At the r2SCAN+D3(BJ) level, MgCd₂Cl₆ (C2/m) shows a unit cell volume of 432.2 Å³, a number of formula units Z of 2 and a volume per atom of 24.01 Å³.
At the PBEsol level, Ta₂Re₅ (C2/m) shows a unit cell volume of 215.1 Å³, a number of atoms in the cell of 14 and a volume per atom of 15.36 Å³.
According to LDA, CrNbSe₄ (Cmmm) has a unit cell volume of 255.7 Å³, a number of formula units Z of 2 and a volume per atom of 21.31 Å³.
According to r2SCAN+rVV10, Pb₂Ge₇Si₃ (P3m1) has a unit cell volume of 295.6 Å³ and a number of formula units Z of 1.
At the PBE+D3 level, Al₄Se₃S (P3m1) shows a unit cell volume of 194.6 Å³ and a number of formula units Z of 1.
According to PBEsol, antiperovskite Sc₃InB has a unit cell volume (Z = 1) of 99.60 Å³.
At the PBEsol level, Y3LiCu2 (P4/mmm) shows a unit cell volume (6 atoms) of 129.5 Å³ and a volume per atom of 21.59 Å³.
At the PBE level, Sn4SSe7 (C2) shows a unit cell volume (24 atoms) of 820.2 Å³ and a volume per atom of 34.17 Å³.